DFT results

When InDy2Ge2 in P4/mbm, no. 127 is calculated with r²SCAN, the energy above hull is 0.0 meV/atom, the states at Fermi level is 0.44 per eV per atom, the unenhanced Sommerfeld coefficient is 5.20 mJ/(mol K²) and the density is 8.63 g/cm³. When Al2AuPtTi2 in P-6m2, no. 187 is calculated with r²SCAN, the energy above hull is 0.0 meV/atom, the cohesive energy is 5.05 eV/atom, the states at Fermi level is 0.43 per eV per atom, the unenhanced Sommerfeld coefficient is 6.06 mJ/(mol K²), the density is 9.44 g/cm³ and the formation energy with spin-orbit coupling is -0.788 eV/atom. We ran r²SCAN on CeRuAsH in P4/nmm and found that its energy above hull is 22 meV/atom, its cohesive energy is 4.75 eV/atom, its states at Fermi level is 0.72 per eV per atom, its unenhanced Sommerfeld coefficient is 6.80 mJ/(mol K²) and its density is 8.05 g/cm³. We ran r²SCAN on YScAg4 in P4/mmm and found that its energy above hull is 10 meV/atom, its cohesive energy is 3.56 eV/atom, its states at Fermi level is 0.39 per eV per atom, its unenhanced Sommerfeld coefficient is 5.52 mJ/(mol K²) and its density is 7.87 g/cm³. When AlCoFe2 in P4mm, no. 99 is calculated with r²SCAN, the energy above hull is 83 meV/atom, the cohesive energy is 4.62 eV/atom, the states at Fermi level is 0.69 per eV per atom, the unenhanced Sommerfeld coefficient is 6.52 mJ/(mol K²) and the density is 6.95 g/cm³. As measured, ScAl3 (Pm-3m) has a density of 3.032 g/cm³ (X-ray density). We ran r²SCAN on scandium trialuminide (ScAl3) in P63/mmc, no. 194 and found that its energy above hull is 14 meV/atom, its cohesive energy is 4.17 eV/atom, its states at Fermi level is 0.24 per eV per atom, its unenhanced Sommerfeld coefficient is 2.28 mJ/(mol K²) and its density is 3.06 g/cm³. We ran r²SCAN on Cu4Se3Br in Pmn21, no. 31 and found that its energy above hull is 24 meV/atom, its cohesive energy is 3.29 eV/atom, its states at Fermi level is 0.65 per eV per atom, its unenhanced Sommerfeld coefficient is 12.24 mJ/(mol K²) and its density is 5.66 g/cm³. We ran r²SCAN on Ga2AuPdBa in P4/nmm, no. 129 and found that its energy above hull is 62 meV/atom, its cohesive energy is 3.69 eV/atom, its states at Fermi level is 0.57 per eV per atom, its unenhanced Sommerfeld coefficient is 6.75 mJ/(mol K²), its density is 8.74 g/cm³ and its formation energy with spin-orbit coupling is -0.646 eV/atom.